compound; space group; method; width of the hyperbolic energy window [eV]; C* (CIE L*C*h); CIELAB lightness; color coordinate a*; b* component in CIE L*a*b* color space; minimum principal-axis plasma energy ħω_p,min [eV]
orthorhombic ScFeAl; Cmcm; r2SCAN meta-GGA; 0.00; 4; 78; 0.00; 4; 2.46
hexagonal TiCrAs; P-62m; r2SCAN meta-GGA; 0.00; 2; 78.4; 1; 1; 1.64
hexagonal BaPd5; P6/mmm; r2SCAN meta-GGA; 0.00; 4; 79; 4; 0.0; 3.78
NbV4B6; Cmmm; r2SCAN meta-GGA; 0.00; 3; 77; 0.00; 3; 3.79